Simulation summary

Na2Sr3NpS6 (space group C2/m) by r2SCAN+rVV10 shifted to the HSE06 gap => refractive index in the long-wavelength limit 2.12, ε∞ 4.51, refractive index at 589 nm 2.21, long-wavelength Δn 0.039, refractive-index anisotropy at 589 nm 0.052, Abbe value 16
Sr3BiI3 (space group Pm-3m) by r2SCAN shifted to the HSE06 gap + spin-orbit coupling => refractive index in the long-wavelength limit 2.32, ε∞ 5.37, refractive index at 589 nm 2.58, direct absorption onset at α = 1 μm⁻¹ 1.39 eV, theoretical excess of the optical onset over the energy gap 0.02 eV, direct absorption onset at α = 10 μm⁻¹ 2.16 eV